DFT results

Compound & Symmetry & Functional & ⟨ε2^inter⟩ (λ = 800–2500 nm) & Mean absorption cross section per unit volume of a small sphere in water at wavelengths from 700 to 1350 nm [μm² per μm³] & Mean absorption cross section per unit volume of a small sphere in water at wavelengths from 400 to 700 nm [μm² per μm³] \\
\hline
K3RhGe & No. 129 & DFT (r2SCAN) & 9.2 & 23.0 & 47.9 \\